First-principles data

Al3N2As in P3m1, No. 156
functional: HSE06
cell volume: 165.1 Å³
number of atoms in the cell: 12

ordered Mg0.5Zn0.5O in Pmn2_1, No. 31
functional: rigid-ion Morse (force field)
cell volume (8 atoms): 95.08 Å³
volume per atom: 11.88 Å³

LiGaHf2O6 in Pmm2, No. 25
functional: PBEsol
cell volume (10 atoms): 132.3 Å³
volume per atom: 13.23 Å³

ordered PdIn0.8Ga0.2 in P4/mmm, No. 123
functional: r2SCAN
cell volume: 168.6 Å³
number of atoms in the cell: 10
volume per atom: 16.86 Å³

CoPdSn4 in P4/mmm, No. 123
functional: HSE06
cell volume: 124.3 Å³
number of atoms in the cell: 6

YPt7Si2 in I4/mmm, No. 139
functional: r2SCAN+rVV10
cell volume (Z = 2): 320.4 Å³

HoPt3 in Pm-3m, No. 221
functional: PBE
cell volume: 69.32 Å³
number of atoms in the cell: 4
volume per atom: 17.33 Å³

Li2ZnSi in F-43m, No. 216
functional: CAM-B3LYP
cell volume: 215.9 Å³
number of atoms in the cell: 16

Ba2Ir2Sn in C2/c, No. 15
functional: r2SCAN
cell volume (20 atoms): 541.0 Å³
volume per atom: 27.05 Å³

Fe2Co3Pt3Ni4 in P-1, No. 2
functional: PBEsol
cell volume (12 atoms): 142.5 Å³

YZn2Ge2 in P-3m1, No. 164
functional: vdW-DF2
cell volume (5 atoms): 113.0 Å³

Zn2STe in P-4m2
functional: r2SCAN-L
cell volume: 95.90 Å³
number of formula units Z: 1